When LaZnGeO [P4/nmm] is calculated with r2SCAN, the energy above hull is 35 meV/atom, the cohesive energy is 4.78 eV/atom, the states at Fermi level is 0.31 per eV per atom, the unenhanced Sommerfeld coefficient is 2.88 mJ/(mol K²) and the density is 6.35 g/cm³.

When VRuGa [I4mm] is calculated with r2SCAN, the energy above hull is 79 meV/atom, the cohesive energy is 4.99 eV/atom, the states at Fermi level is 0.41 per eV per atom, the unenhanced Sommerfeld coefficient is 2.91 mJ/(mol K²) and the density is 9.09 g/cm³.

When Fe₄Zn [I4/m] is calculated with r2SCAN, the energy above hull is 31 meV/atom, the cohesive energy is 4.00 eV/atom, the states at Fermi level is 0.57 per eV per atom, the unenhanced Sommerfeld coefficient is 6.75 mJ/(mol K²) and the density is 7.90 g/cm³.

When HfTiSbAs [P6₃mc] is calculated with r2SCAN, the energy above hull is 0.0 meV/atom, the cohesive energy is 5.00 eV/atom, the states at Fermi level is 0.32 per eV per atom, the unenhanced Sommerfeld coefficient is 2.96 mJ/(mol K²), the density is 8.60 g/cm³ and the formation energy with spin-orbit coupling is -0.887 eV/atom.

When Ag6TiF12 [R-3] is calculated with r2SCAN, the energy above hull is 7 meV/atom, the cohesive energy is 3.60 eV/atom, the states at Fermi level is 0.44 per eV per atom, the unenhanced Sommerfeld coefficient is 19.6 mJ/(mol K²) and the density is 5.44 g/cm³.

We ran r2SCAN on Ti₂VW [F4̄3m] and found that its energy above hull is 75 meV/atom, its cohesive energy is 5.47 eV/atom, its states at Fermi level is 1.20 per eV per atom, its unenhanced Sommerfeld coefficient is 11.36 mJ/(mol K²), its density is 8.72 g/cm³ and its formation energy with spin-orbit coupling is 0.041 eV/atom.

When Hf2Te3Se [P-3m1] is calculated with r²SCAN+rVV10, the energy above hull is 11 meV/atom, the cohesive energy is 5.04 eV/atom, the states at Fermi level is 0.07 per eV per atom, the unenhanced Sommerfeld coefficient is 1.02 mJ/(mol K²), the density is 7.64 g/cm³ and the formation energy with spin-orbit coupling is -1.109 eV/atom.

We ran r2SCAN on Sr4Pt2Au [R-3m] and found that its energy above hull is 59 meV/atom, its cohesive energy is 3.89 eV/atom, its states at Fermi level is 0.61 per eV per atom, its unenhanced Sommerfeld coefficient is 10.01 mJ/(mol K²), its density is 7.66 g/cm³ and its formation energy with spin-orbit coupling is -0.714 eV/atom.

We ran r2SCAN on Pt₂HfSi [Cmcm] and found that its energy above hull is 12 meV/atom, its cohesive energy is 6.69 eV/atom, its states at Fermi level is 0.34 per eV per atom, its unenhanced Sommerfeld coefficient is 3.24 mJ/(mol K²), its density is 15.59 g/cm³ and its formation energy with spin-orbit coupling is -1.079 eV/atom.

When MgZnAl [Pnma] is calculated with r2SCAN, the energy above hull is 2 meV/atom, the cohesive energy is 2.34 eV/atom, the states at Fermi level is 0.26 per eV per atom, the unenhanced Sommerfeld coefficient is 1.83 mJ/(mol K²) and the density is 3.67 g/cm³.

We ran r2SCAN on Ca₈Au₂Al [C2/m] and found that its energy above hull is 62 meV/atom, its cohesive energy is 2.83 eV/atom, its states at Fermi level is 0.58 per eV per atom, its unenhanced Sommerfeld coefficient is 15.1 mJ/(mol K²), its density is 3.50 g/cm³ and its formation energy with spin-orbit coupling is -0.375 eV/atom.

We ran r²SCAN+rVV10 on LaAuSbS [R3̄m] and found that its energy above hull is 135 meV/atom, its cohesive energy is 4.73 eV/atom, its states at Fermi level is 0.26 per eV per atom, its unenhanced Sommerfeld coefficient is 2.44 mJ/(mol K²), its density is 7.63 g/cm³ and its formation energy with spin-orbit coupling is -1.260 eV/atom.